Simulation summary

With GGA-PBE, we obtain for SnSrHfTiO6 (space group F-43m) a unit cell volume (40 atoms) of 527.1 Å³.